Computed values

geikielite (MgTiO3) (R-3) was studied in r2SCAN meta-GGA, where its conventional cell volume (hexagonal axes, Z = 6) equals 306.8 Å³. CsCl-type CoHf was studied in DFT (PBEsol) (remark: not the ground state), where its conventional cell volume equals 30.04 Å³ and its number of formula units Z equals 1. tetragonal niobium arsenide (I4$_1$md) was studied in DFT-LDA, where its conventional cell volume (8 atoms) equals 134.4 Å³. monoclinic RbKSe$_5$ (Cm) was studied in HSE06 hybrid DFT, where its conventional cell volume (Z = 2) equals 434.8 Å³. NiSO (R3m) was studied in rev-vdW-DF2, where its conventional cell volume (hexagonal axes) equals 119.2 Å³ and its number of formula units Z equals 3. Within MACE-MPA-0 (machine-learned potential), Ga3B3N5As (Cm) is found to have a conventional cell volume of 279.4 Å³, a number of atoms in the cell of 24 and a volume per atom of 11.64 Å³. hexagonal ScIn$_3$C$_3$ (P$\bar{6}$m2) was studied in PET-OMat-S (machine-learned potential), where its conventional cell volume equals 128.1 Å³ and its number of atoms in the cell equals 7. Within GFN1-xTB (tight binding), trigonal CV$_2$ (P$\bar{3}$m1) is found to have a conventional cell volume of 32.28 Å³ and a number of atoms in the cell of 3. Within MACE-MPA-0 (machine-learned potential), orthorhombic Y$_4$AsP$_2$Te (Cmmm) is found to have a conventional cell volume (16 atoms) of 398.8 Å³ and a volume per atom of 24.93 Å³. Within DFT-LDA, tetragonal CuIn$_4$AlSe$_8$ (P$\bar{4}$2m) is found to have a conventional cell volume of 362.2 Å³ and a number of formula units Z of 1. Within GFN1-xTB (tight binding), TiWS3Se (P3m1) is found to have a conventional cell volume of 103.7 Å³ and a number of atoms in the cell of 6. rhombohedral dibarium ferrite (R$\bar{3}$m) was studied in r²SCAN+U, where its conventional cell volume (hexagonal axes, 27 atoms) equals 449.8 Å³. tetragonal Sr$_2$LuTaO$_6$ (I4/m) was studied in r2SCAN meta-GGA, where its conventional cell volume equals 275.8 Å³, its number of atoms in the cell equals 20 and its volume per atom equals 13.79 Å³. Within MACE-MPA-0 (machine-learned potential), cubic SrCd (Pm$\bar{3}$m) is found to have a conventional cell volume of 67.89 Å³ and a number of atoms in the cell of 2. K4Nb4V2O17 (P-3m1) was studied in r²SCAN+rVV10, where its conventional cell volume (Z = 1) equals 378.3 Å³ and its volume per atom equals 14.01 Å³. monoclinic NdMg$_2$FeO$_6$ (Pc) was studied in r²SCAN+U, where its conventional cell volume (Z = 2) equals 212.8 Å³. rhombohedral Ti$_7$Nb$_2$N$_9$ (R$\bar{3}$m) was studied in r2SCAN meta-GGA, where its conventional cell volume (hexagonal axes) equals 526.0 Å³ and its number of formula units Z equals 3. Within HSE06 hybrid DFT, double perovskite Cs₂NaSbCl₆ (#225) is found to have a conventional cell volume (Z = 4) of 1288 Å³. tetragonal lanthanum copper oxysulfide (P4/nmm) was studied in DFT (PBEsol), where its conventional cell volume equals 129.8 Å³, its number of formula units Z equals 2 and its volume per atom equals 16.23 Å³. Within DFT (PBEsol), monoclinic NaSb (P2$_1$/c) is found to have a conventional cell volume (16 atoms) of 465.8 Å³ and a volume per atom of 29.12 Å³. monoclinic MgCu$_2$SiTe$_3$S (Pc) was studied in DFT (PBEsol), where its conventional cell volume equals 395.6 Å³ and its number of formula units Z equals 2. Ag2ZnSiS4 (Pc) was studied in PBEsol+D3(BJ), where its conventional cell volume equals 314.2 Å³ and its number of atoms in the cell equals 16. monoclinic Sc$_8$MgC$_4$ (C2/m) was studied in r2SCAN meta-GGA, where its conventional cell volume (Z = 2) equals 461.0 Å³. Within EAM (force field), orthorhombic CoAu$_5$ (Cmmm) (remark: not the ground state) is found to have a conventional cell volume of 191.8 Å³ and a number of atoms in the cell of 12.